First-principles data

Calculations on AcV3(BO3)4 [R3] with r²SCAN+U yield a zz component of the Ac electric-field-gradient tensor in its principal axis system of -10.2 ×10²¹ V/m², a ηQ(Ac) of 0.00, a zz component of the V electric-field-gradient tensor in its principal axis system of -10.2 ×10²¹ V/m², a ηQ(V) of 0.47, a size of the V NMR quadrupolar coupling CQ of 12.9 MHz and a max. NQR freq. (V) of 2.69 MHz.
Calculations on Ra2CaPuO6 [C2/m] with r²SCAN+U yield a zz component of the Ra electric-field-gradient tensor in its principal axis system of 3.83 ×10²¹ V/m², a ηQ(Ra) of 0.83, a zz component of the Ca electric-field-gradient tensor in its principal axis system of 0.155 ×10²¹ V/m², a ηQ(Ca) of 0.89, a size of the Ca NMR quadrupolar coupling CQ of 0.153 MHz and a max. NQR freq. (Ca) of 0.030 MHz.
Calculations on Ca2AuN [Cmcm] with r²SCAN yield a zz component of the N electric-field-gradient tensor in its principal axis system of -1.34 ×10²¹ V/m², a size of the N NMR quadrupolar coupling CQ of 0.660 MHz and a max. NQR freq. (N) of 0.545 MHz.
Calculations on NaSO2 [P2/c] with r²SCAN yield a zz component of the Na electric-field-gradient tensor in its principal axis system of 1.03 ×10²¹ V/m², a ηQ(Na) of 0.86, a size of the Na NMR quadrupolar coupling CQ of 2.60 MHz, a max. NQR freq. (Na) of 1.45 MHz, a zz component of the S electric-field-gradient tensor in its principal axis system of -14.1 ×10²¹ V/m² and a ηQ(S) of 0.83.
With r²SCAN, we obtain for BaPdUO6 [P-31c] a zz component of the Ba electric-field-gradient tensor in its principal axis system of -13.6 ×10²¹ V/m², a ηQ(Ba) of 0.00, a size of the Ba NMR quadrupolar coupling CQ of 77.7 MHz, a max. NQR freq. (Ba) of 38.8 MHz, a zz component of the U electric-field-gradient tensor in its principal axis system of 39.3 ×10²¹ V/m² and a ηQ(U) of 0.00.
Calculations on CoZr2S4 [Cm] with r²SCAN yield a zz component of the Co electric-field-gradient tensor in its principal axis system of 4.75 ×10²¹ V/m², a ηQ(Co) of 0.67, a size of the Co NMR quadrupolar coupling CQ of 48.2 MHz and a max. NQR freq. (Co) of 9.84 MHz.
Calculations on NbPt3Zn2 [P4/mmm] with r²SCAN yield a zz component of the Zn electric-field-gradient tensor in its principal axis system of -1.14 ×10²¹ V/m², a ηQ(Zn) of 0.00, a size of the Zn NMR quadrupolar coupling CQ of 3.35 MHz and a max. NQR freq. (Zn) of 1.00 MHz.
With r²SCAN, we obtain for ErAuSn [P63mc] a zz component of the Sn electric-field-gradient tensor in its principal axis system of 9.38 ×10²¹ V/m² and a ηQ(Sn) of 0.00.
With r²SCAN, we obtain for YMgPt4Si2 [Amm2] a zz component of the Y electric-field-gradient tensor in its principal axis system of -4.07 ×10²¹ V/m², a ηQ(Y) of 0.56, a zz component of the Mg electric-field-gradient tensor in its principal axis system of 0.70 ×10²¹ V/m², a ηQ(Mg) of 0.39, a size of the Mg NMR quadrupolar coupling CQ of 3.36 MHz and a max. NQR freq. (Mg) of 0.981 MHz.
Calculations on BaMg2IrAl [P4/mmm] with r²SCAN yield a zz component of the Ba electric-field-gradient tensor in its principal axis system of 0.48 ×10²¹ V/m², a ηQ(Ba) of 0.00, a size of the Ba NMR quadrupolar coupling CQ of 2.72 MHz, a max. NQR freq. (Ba) of 1.36 MHz, a zz component of the Mg electric-field-gradient tensor in its principal axis system of -4.90 ×10²¹ V/m² and a ηQ(Mg) of 0.19.
With r²SCAN+rVV10, we obtain for La5ZnSe4 [I4/mmm] a zz component of the Zn electric-field-gradient tensor in its principal axis system of -5.73 ×10²¹ V/m², a ηQ(Zn) of 0.00, a size of the Zn NMR quadrupolar coupling CQ of 16.9 MHz and a max. NQR freq. (Zn) of 5.07 MHz.
Calculations on C4H10Cl2NOP [P21/c] with r²SCAN+rVV10 yield a zz component of the P electric-field-gradient tensor in its principal axis system of -7.18 ×10²¹ V/m², a ηQ(P) of 0.49, a zz component of the O electric-field-gradient tensor in its principal axis system of 8.12 ×10²¹ V/m², a ηQ(O) of 0.09, a size of the O NMR quadrupolar coupling CQ of 5.03 MHz and a max. NQR freq. (O) of 1.51 MHz.
Calculations on Pt2PdSi [Cmcm] with r²SCAN yield a zz component of the Pd electric-field-gradient tensor in its principal axis system of -5.01 ×10²¹ V/m², a ηQ(Pd) of 0.58, a size of the Pd NMR quadrupolar coupling CQ of 80.0 MHz, a max. NQR freq. (Pd) of 22.7 MHz and a zz component of the Si electric-field-gradient tensor in its principal axis system of 1.60 ×10²¹ V/m².
With r²SCAN, we obtain for ZrTi3Sb2 [Pmc21] a zz component of the Zr electric-field-gradient tensor in its principal axis system of -6.06 ×10²¹ V/m², a ηQ(Zr) of 0.01, a size of the Zr NMR quadrupolar coupling CQ of 25.8 MHz and a max. NQR freq. (Zr) of 7.74 MHz.
Calculations on NiAuZn3 [P21/m] with r²SCAN yield a zz component of the Ni electric-field-gradient tensor in its principal axis system of -1.53 ×10²¹ V/m², a ηQ(Ni) of 0.59, a size of the Ni NMR quadrupolar coupling CQ of 6.00 MHz and a max. NQR freq. (Ni) of 3.17 MHz.
With r²SCAN, we obtain for Y10Ge3Te3 [P-62m] a zz component of the Ge electric-field-gradient tensor in its principal axis system of 5.29 ×10²¹ V/m², a ηQ(Ge) of 0.35, a size of the Ge NMR quadrupolar coupling CQ of 25.1 MHz, a max. NQR freq. (Ge) of 4.14 MHz, a zz component of the Te electric-field-gradient tensor in its principal axis system of 3.31 ×10²¹ V/m² and a ηQ(Te) of 0.70.
Calculations on Sc4C2SbTe [P-6m2] with r²SCAN yield a zz component of the Te electric-field-gradient tensor in its principal axis system of 3.12 ×10²¹ V/m² and a ηQ(Te) of 0.00.
With r²SCAN+U, we obtain for NaAg2PuCl6 [R-3] a zz component of the Na electric-field-gradient tensor in its principal axis system of 0.032 ×10²¹ V/m², a ηQ(Na) of 0.39, a size of the Na NMR quadrupolar coupling CQ of 0.080 MHz, a max. NQR freq. (Na) of 0.041 MHz, a zz component of the Ag electric-field-gradient tensor in its principal axis system of 2.75 ×10²¹ V/m² and a ηQ(Ag) of 0.06.
Calculations on Fe2MoSi [P4/mmm] with r²SCAN yield a zz component of the Fe electric-field-gradient tensor in its principal axis system of -4.11 ×10²¹ V/m², a ηQ(Fe) of 0.00, a zz component of the Mo electric-field-gradient tensor in its principal axis system of 6.57 ×10²¹ V/m², a ηQ(Mo) of 0.00, a size of the Mo NMR quadrupolar coupling CQ of 3.49 MHz and a max. NQR freq. (Mo) of 1.05 MHz.
Calculations on Cs2RbBi [P63/mmc] with r²SCAN+rVV10 yield a zz component of the Cs electric-field-gradient tensor in its principal axis system of -4.08 ×10²¹ V/m², a ηQ(Cs) of 0.00, a size of the Cs NMR quadrupolar coupling CQ of 0.338 MHz, a max. NQR freq. (Cs) of 0.072 MHz, a zz component of the Rb electric-field-gradient tensor in its principal axis system of 8.06 ×10²¹ V/m² and a ηQ(Rb) of 0.00.
With r²SCAN, we obtain for HfZr2Zn6 [P6/mmm] a zz component of the Hf electric-field-gradient tensor in its principal axis system of -29.5 ×10²¹ V/m², a ηQ(Hf) of 0.00, a size of the Hf NMR quadrupolar coupling CQ of 2402 MHz, a max. NQR freq. (Hf) of 515 MHz, a zz component of the Zr electric-field-gradient tensor in its principal axis system of -11.9 ×10²¹ V/m² and a ηQ(Zr) of 0.00.
With r²SCAN+rVV10, we obtain for C24H24N2O2 [P-1] a zz component of the O electric-field-gradient tensor in its principal axis system of -14.3 ×10²¹ V/m², a ηQ(O) of 0.41, a size of the O NMR quadrupolar coupling CQ of 8.86 MHz, a max. NQR freq. (O) of 2.58 MHz, a zz component of the N electric-field-gradient tensor in its principal axis system of -7.20 ×10²¹ V/m² and a ηQ(N) of 0.28.
Calculations on FeCo2NiN [P4/mmm] with r²SCAN yield a zz component of the Ni electric-field-gradient tensor in its principal axis system of 1.91 ×10²¹ V/m², a ηQ(Ni) of 0.00, a size of the Ni NMR quadrupolar coupling CQ of 7.50 MHz, a max. NQR freq. (Ni) of 3.75 MHz, a zz component of the N electric-field-gradient tensor in its principal axis system of 0.46 ×10²¹ V/m² and a ηQ(N) of 0.00.
Calculations on C14H10N2O4W [C2/c] with r²SCAN+rVV10 yield a zz component of the N electric-field-gradient tensor in its principal axis system of -5.96 ×10²¹ V/m², a ηQ(N) of 0.14, a size of the N NMR quadrupolar coupling CQ of 2.94 MHz, a max. NQR freq. (N) of 2.31 MHz, a zz component of the W electric-field-gradient tensor in its principal axis system of -20.3 ×10²¹ V/m² and a ηQ(W) of 0.02.